We ran r²SCAN on Pd12AgAl3 [P4/mmm] and found that its main component Vzz of the EFG tensor at Ag is 1.15 ×10²¹ V/m² and its EFG asymmetry parameter η at the Ag site is 0.00.
We ran r²SCAN on Na2S2O6 [P-31m] and found that its energy above hull (E_hull) is 61 meV/atom, its cohesive energy Ec is 4.19 eV atom⁻¹ and its D_calc is 2.51 g/cc.
We ran r²SCAN on LaYIr2Zn [Pmmn] (2 + 2 superlattice) and found that its D_calc is 10.72 g/cc, its average nearest-neighbor distance is 2.735 angstrom, its a-axis lattice constant is 5.902 angstrom, its b-axis lattice constant is 8.467 angstrom, its unit-cell parameter c is 8.401 angstrom and its average nearest-neighbor distance around La (CN = 15) is 3.335 angstrom.
We ran r²SCAN+rVV10 on rhombohedral CuGaO2(01-12)/cubic ZnSe(110) and found that its W_sep is 0.422 J/m², its shortest nearest-neighbor distance across the interface is 2.14 angstrom and its interface dipole Δ is -0.361 eV.
When VFe2Zn [Fm-3m] is calculated with r²SCAN, the V-3d N(EF) per eV per V atom is 0.78, the Fe-3d N(EF) per eV per Fe atom is 1.83 and the Zn-3d N(EF) per eV per Zn atom is 0.036.
We ran HSE06 + spin-orbit coupling on electrons as charge carriers in ordered inverse spinel magnesium orthostannate [P4_122] and found that its S (600 K, doping 1e+18 cm⁻³) is -447 uV/K, its S (600 K, doping 1e+19 cm⁻³) is -253 uV/K and its S (600 K, doping 1e+20 cm⁻³) is -93 uV/K.
We ran r²SCAN shifted to the HSE06 gap on CaBi2O3(TeO3) [R3] and found that its energy at which direct absorption first reaches 1 per micrometre is 3.93 eV, its calculated E_onset − Eg is 0.55 eV, its energy at which direct absorption first reaches 10 per micrometre is 3.98 eV, its direct-transition absorption coefficient α(589 nm) is 0.00 per μm and its ideal solar cell efficiency for a 0.5 μm thick absorber with direct absorption only is 0.0 %.
When Rb2ZrS4 [Pbca] is calculated with r²SCAN+rVV10, the effective electron mass in the b direction is 5.3 m0, the me*[100] is 5.6 m0 and the conduction-band effective mass along c is 18 m0.
When SrRu2O6 [P-31m] (at 600 K) is calculated with r²SCAN, the a-axis lattice thermal conductivity is 4.3 W/m·K, the lattice thermal conductivity along the b axis is 4.3 W/m·K and the lattice thermal conductivity along the c axis is 1.9 W/m·K.
When Pd5SbTe [P4/mmm] is calculated with r²SCAN, the K0 is 131 GPa.
When Ca2AgIn5 [I4/mmm] is calculated with r²SCAN, the interband part of Im ε(ω) at a photon energy of 3 eV is 4.8 and the interband part of Im ε(ω) at a photon energy of 5 eV is 4.5.
We ran r²SCAN on Zr4CuSi4 [C2/m] and found that its Zr 4d electron count per atom (filled states) is 3.2, its zirconium 4d band centre (filled states only, Fermi level at zero) is -2.10 eV, its Cu 3d electron count per atom (filled states) is 9.6, its copper 3d band centre (filled states only, Fermi level at zero) is -3.76 eV, its Si 3p electron count per atom (filled states) is 3.0 and its silicon 3p band centre (filled states only, Fermi level at zero) is -3.55 eV.
We ran r²SCAN on Ti3Se4 [P63/m] and found that its K0 is 56 GPa.
We ran r²SCAN+U on perovskite manganese metastannate [Pnma] and found that its calculated band-gap energy is 1.62 eV.
When BaCuBe2F8 [C2/m] is calculated with r²SCAN+U, the energy above hull (E_hull) is 37 meV/atom and the D_calc is 3.86 g/cc.
When a neutral Yb vacancy in ytterbium oxysulfide [P-3m1] (30-atom cell, from the pure elements) is calculated with GGA-PBEsol, the E_form is 9.83 eV.
We ran HSE on RuCo4Ni [Amm2] and found that its magnetization M is 1.61 μB/atom.
When the (11-22) facet of YMg3Ga2 [P-62m] (slab: large) is calculated with RPBE, the chlorine adsorption energy calculated with the RPBE functional is -2.643 eV.
When Cs2KCoF6 [Immm] is calculated with r²SCAN+U, the root-mean-square displacement of cesium atoms along a at 298 K is 0.139 angstrom, the root-mean-square displacement of cesium atoms along b at 298 K is 0.138 angstrom, the rms displacement of Cs along c at 298 K is 0.131 angstrom, the root-mean-square displacement of potassium atoms along a at 298 K is 0.115 angstrom, the root-mean-square displacement of potassium atoms along b at 298 K is 0.113 angstrom and the rms displacement of K along c at 298 K is 0.110 angstrom.
We ran r²SCAN on MnNi2 [C2/m] and found that its ⟨V_Bader⟩(Mn) is 10.6 Å³ and its ⟨V_Bader⟩(Ni) is 12.1 Å³.
When BaCaRu2O6 [Pmn2_1] is calculated with PBEsol+DMFT, the maximum dynamically screened moment of a d shell in the paramagnetic state is 1.189 μB, the instantaneous d-shell moment (maximum over sites) is 1.851 μB and the QP mass enhancement is 2.477.
We ran r²SCAN on Be2Si5N8 [Pmn2_1] and found that its shear modulus G is 155 GPa and its Young's modulus E is 375 GPa.
We ran RPA+ on HSE06's orbitals on In migration by the interstitial mechanism in AlAs (zinc-blende, charge +3) and found that its 3D migration barrier is 1.53 eV.
We ran r²SCAN + spin-orbit coupling on electrons as charge carriers in Cu2ZrTe3 [C2/m] (remark: The undoped crystal's own electrons and holes change the coefficient by 10 μV/K or more up to 10²⁰ per cm³ at 300 K, up to 10²⁰ at 600 K and up to 10²⁰ at 900 K, and the second set's often at heavier doping and lower temperature too. Those values hang on the overlap, and on giving electrons and holes the same relaxation time. r2SCAN can close a real gap. HSE06 gives these bands a gap of 0.19 eV) and found that its S (900 K, doping 1e+18 cm⁻³) is -11 uV/K, its S (900 K, doping 1e+19 cm⁻³) is -16 uV/K, its S (900 K, doping 1e+20 cm⁻³) is -58 uV/K and its S (900 K, doping 1e+21 cm⁻³) is -65 uV/K.